Simulation summary

1. In4GeSb2Se (No. 42): PET-OMat-S (machine-learned potential) volume 33.8 Å³ per atom
2. TlCsSe (No. 129): optB88-vdW volume 38.7 Å³ per atom
3. Te3As4 (No. 166): rev-vdW-DF2 volume 26.1 Å³ per atom
4. HfSc4N5 (No. 71): DFT-r2SCAN volume 11.4 Å³ per atom